Computed values

formula, symmetry, method, result
triclinic C₁₇H₁₇BrN₂, P-1, r2SCAN+rVV10, EFG tensor eigenvalue Vzz for Br 73.0 ×10²¹ V/m²; EFG asymmetry parameter η at the Br site 0.11; Br quadrupolar coupling constant CQ (absolute value) 545 MHz; highest pure quadrupole resonance frequency of bromine 273 MHz
EuCoSiN, P4/nmm, DFT-r2SCAN, EFG tensor eigenvalue Vzz for N 0.09 ×10²¹ V/m²; EFG asymmetry parameter η at the N site 0.00; N quadrupolar coupling constant CQ (absolute value) 0.044 MHz; highest pure quadrupole resonance frequency of nitrogen 0.033 MHz
trigonal NaCaCeF₆, P3, r2SCAN+U, EFG tensor eigenvalue Vzz for Na 1.34 ×10²¹ V/m²; EFG asymmetry parameter η at the Na site 0.00; Na quadrupolar coupling constant CQ (absolute value) 3.37 MHz; highest pure quadrupole resonance frequency of sodium 1.69 MHz; EFG tensor eigenvalue Vzz for Ca -0.33 ×10²¹ V/m²; EFG asymmetry parameter η at the Ca site 0.00
KCuCrSe2S, P21/m, DFT-r2SCAN, EFG tensor eigenvalue Vzz for S -4.53 ×10²¹ V/m²; EFG asymmetry parameter η at the S site 0.27; S quadrupolar coupling constant CQ (absolute value) 7.60 MHz; highest pure quadrupole resonance frequency of sulfur 3.84 MHz
tetragonal La₂AgGa₇, P4mm, DFT-r2SCAN, EFG tensor eigenvalue Vzz for Ag -1.24 ×10²¹ V/m²; EFG asymmetry parameter η at the Ag site 0.00
monoclinic MgPdPt₄, P2₁/m, DFT-r2SCAN, EFG tensor eigenvalue Vzz for Mg -0.38 ×10²¹ V/m²; EFG asymmetry parameter η at the Mg site 0.63; Mg quadrupolar coupling constant CQ (absolute value) 1.82 MHz; highest pure quadrupole resonance frequency of magnesium 0.512 MHz; EFG tensor eigenvalue Vzz for Pd 3.87 ×10²¹ V/m²; EFG asymmetry parameter η at the Pd site 0.93
monoclinic BaPtAuSb₂, P2₁/m, r2SCAN+rVV10, EFG tensor eigenvalue Vzz for Ba 3.18 ×10²¹ V/m²; EFG asymmetry parameter η at the Ba site 0.81; Ba quadrupolar coupling constant CQ (absolute value) 18.1 MHz; highest pure quadrupole resonance frequency of barium 10.0 MHz
monoclinic Sr₃(SeO₃)₂I₂, C2, DFT-r2SCAN, EFG tensor eigenvalue Vzz for Se -35.7 ×10²¹ V/m²; EFG asymmetry parameter η at the Se site 0.16; EFG tensor eigenvalue Vzz for I 9.74 ×10²¹ V/m²; EFG asymmetry parameter η at the I site 0.61; I quadrupolar coupling constant CQ (absolute value) 162 MHz; highest pure quadrupole resonance frequency of iodine 45.7 MHz
orthorhombic LiHgZn₂F₈, Cmmm, DFT-r2SCAN, EFG tensor eigenvalue Vzz for Li -0.039 ×10²¹ V/m²; Li quadrupolar coupling constant CQ (absolute value) 0.038 MHz; highest pure quadrupole resonance frequency of lithium 0.020 MHz; EFG tensor eigenvalue Vzz for Zn 4.58 ×10²¹ V/m²; EFG asymmetry parameter η at the Zn site 0.79
CsMg2In2Cl7, R32, r2SCAN+rVV10, EFG tensor eigenvalue Vzz for Cs -2.12 ×10²¹ V/m²; EFG asymmetry parameter η at the Cs site 0.00; Cs quadrupolar coupling constant CQ (absolute value) 0.176 MHz; highest pure quadrupole resonance frequency of cesium 0.038 MHz; EFG tensor eigenvalue Vzz for Mg 1.17 ×10²¹ V/m²; EFG asymmetry parameter η at the Mg site 0.00
monoclinic BiMgAuTe₃, P2₁/m, r2SCAN+rVV10, EFG tensor eigenvalue Vzz for Bi -37.2 ×10²¹ V/m²; EFG asymmetry parameter η at the Bi site 0.10; Bi quadrupolar coupling constant CQ (absolute value) 380 MHz; highest pure quadrupole resonance frequency of bismuth 63.3 MHz; EFG tensor eigenvalue Vzz for Mg -2.09 ×10²¹ V/m²; EFG asymmetry parameter η at the Mg site 0.06
tetragonal Mg₃₀ZnVO₃₂, P4/mmm, r2SCAN+U, EFG tensor eigenvalue Vzz for Zn 0.21 ×10²¹ V/m²; EFG asymmetry parameter η at the Zn site 0.00; Zn quadrupolar coupling constant CQ (absolute value) 0.629 MHz; highest pure quadrupole resonance frequency of zinc 0.189 MHz; EFG tensor eigenvalue Vzz for V 0.063 ×10²¹ V/m²; EFG asymmetry parameter η at the V site 0.00
ScHf2Al9, P4/mmm, DFT-r2SCAN, EFG tensor eigenvalue Vzz for Sc 0.78 ×10²¹ V/m²; EFG asymmetry parameter η at the Sc site 0.00; Sc quadrupolar coupling constant CQ (absolute value) 4.16 MHz; highest pure quadrupole resonance frequency of scandium 0.891 MHz; EFG tensor eigenvalue Vzz for Hf -1.91 ×10²¹ V/m²; EFG asymmetry parameter η at the Hf site 0.00
Ni8Zn2In, C2/m, DFT-r2SCAN, EFG tensor eigenvalue Vzz for Zn -1.26 ×10²¹ V/m²; EFG asymmetry parameter η at the Zn site 0.47; Zn quadrupolar coupling constant CQ (absolute value) 3.70 MHz; highest pure quadrupole resonance frequency of zinc 1.07 MHz; EFG tensor eigenvalue Vzz for In 1.67 ×10²¹ V/m²; EFG asymmetry parameter η at the In site 0.55
rhombohedral CrSb₃(PO₄)₆, R3, r2SCAN+U, EFG tensor eigenvalue Vzz for Cr -0.015 ×10²¹ V/m²; EFG asymmetry parameter η at the Cr site 0.00; Cr quadrupolar coupling constant CQ (absolute value) 0.055 MHz; highest pure quadrupole resonance frequency of chromium 0.028 MHz
La4Ag2S, C2/m, DFT-r2SCAN, EFG tensor eigenvalue Vzz for Ag -7.49 ×10²¹ V/m²